| Crystal | Space group | System | Method | Remark | Computed band gap [eV] | measured |
|---|---|---|---|---|---|---|
| indium aluminum antimonide In₃Al₄Sb₇ | R3m | - | r2SCAN+D3(BJ)-ATM | - | 1.04 | - |
| CdI2-type SiS₂ | P3̄m1 | -1% uniaxial strain along [11-20] | r2SCAN0 | - | 3.12 | - |
| S | C222₁ | - | QSGW | - | 3.29 | S (Fddd): band gap 2.65 eV (298 K) |
| RbCuPuS3 | Cmcm | - | hybrid DFT (HSE06) | - | 1.29 | - |
| ordered Hf₀.₅Zr₀.₅Ni₃ | Fm3̄m | - | DFT (PBEsol) | - | 0.00 | - |
| TaGaB | P21/m | - | DFT (r2SCAN) | - | 0.00 | - |
| manganese selenide MnSe | P4/nmm | - | r2SCAN+rVV10 | - | 1.60 | MnSe (NaCl type, Fm-3m): band gap 2.5 eV |
| iridium indium boride Ir₂In₂B | Immm | at 3 GPa | hybrid DFT (HSE06) | - | 0.00 | - |
| lanthanum zinc aluminum silicide La₃ZnAl₃Si₂ | P6̄2m | - | PBEsol+SOC | - | 0.00 | - |
| In2GeBi2 | C2/m | - | r2SCAN+rVV10 | - | 0.00 | - |
| sodium erbium bismuth telluride Na₃Er₂BiTe₆ | C2/m | - | hybrid DFT (HSE06) | 4f levels left out | 2.57 | - |
| C₇H₈ClNO₆ | P1̄ | - | r2SCAN+rVV10 | - | 3.83 | - |
| FeSeS | P2/m | - | DFT (PBEsol) | - | 0.43 | - |
| lithium niobium iodide Li₂NbI₆ | R3̄ | - | hybrid DFT (HSE06) | - | 1.04 | - |
| magnesium cobalt chromium oxide Mg₃₀CoCrO₃₂ | P4/mmm | - | hybrid DFT (HSE06) | - | 2.07 | - |
| lithium cerium thorium selenide Li₃CeTh₂Se₆ | C2/m | - | hybrid DFT (HSE06) | - | 0.00 | - |
| C11H9CuIN3O | P-1 | - | hybrid DFT (HSE06) | - | 2.67 | - |
| magnesium tantalum vanadium oxide Mg₂TaVO₆ | P2₁/m | - | hybrid DFT (HSE06) | - | 2.88 | - |
| calcium platinum vanadium oxide CaPtV₂O₈ | P3̄m1 | - | hybrid DFT (HSE06) | - | 3.39 | - |
| NbCuSi | Pnma | - | DFT (r2SCAN) | - | 0.00 | - |
| lead scandium oxide Pb₂Sc₂O₅ | P4/mmm | - | MN12-SX | - | 1.83 | - |
| niobium sulfide NbS₂ | P6₃/mmc | on the lattice of NbSe2 | HSE06+D3(BJ) | - | 0.00 | unstrained NbS2 (2H, P63/mmc): band gap 0 eV (a metal, no gap) |
| SrYAu2Zn2 | P-3m1 | - | rSCAN | - | 0.00 | - |
| magnesium cobalt silicide Mg₃Co₄Si₄ | I4̄3m | - | DFT (r2SCAN) | - | 0.00 | - |
| MgSi₇P₁₀ | P1 | - | hybrid DFT (HSE06) | - | 1.77 | - |
| C₁₀H₁₈N₈S₂ | C2/c | - | hybrid DFT (HSE06) | - | 4.95 | - |
| Al-Ru-Ga compound Al₂RuGa₃ | R3̄m | on the lattice of Mg2RuGa3 | HSE12 | - | 0.00 | - |
| Rb2V2Br5Cl | Amm2 | - | DFT (r2SCAN) | not the ground state | 1.65 | - |
| Rh8FeCo | Cmmm | - | DFT (PBEsol) | - | 0.00 | - |
| yttrium palladium boride Y₂Pd₆B | R3̄m | - | HSE12s | - | 0.00 | - |
| C₂₆H₂₆N₂S₄ | P1 | - | r2SCAN+rVV10 | - | 1.32 | - |
| Cr-Ga compound Cr₅Ga | Cmmm | - | hybrid DFT (HSE06) | - | 0.00 | - |